Within r²SCAN, CdAuNiSr (space group #160) is found to have a unit cell volume (hexagonal axes, Z = 3) of 281.3 Å³. Co3U2Si (space group #194) was studied in GGA-PBEsol, where its conventional cell volume (Z = 2) equals 163.4 Å³.